Computed values

Compound  Symmetry  System  Method  Remark  Calculated energy band gap [eV]
Cr₂MnGeN  Pmm2, no. 25  -  r²SCAN  -  0.00
Rb₂AsSiH  P2₁/m, no. 11  -  GW (G0W0@r²SCAN)  -  1.60
Ag3PSe4  Pmn21  +1.5% biaxial strain in the (001) plane  HSE  doubtful: this method may have relaxed the cell to another structure than the given one  1.35
CsNaZnS₂ (cesium sodium zinc sulfide)  -  slab model of the (001) surface, ~8 Å thick, indexed on the ordered crystal's axes, outermost S replaced by Se  HSEsol  -  2.85
Sc2InY2N5  C2/m  -  TASK  -  1.66
CuInZrTe3  P21/m  -  HSE  -  0.22
SrPdCl6  R-3  -  N12  -  1.31
AgZnAsO₄  I4̄, no. 82  under biaxial strain of +1.5% in the (001) plane  HISS  -  3.77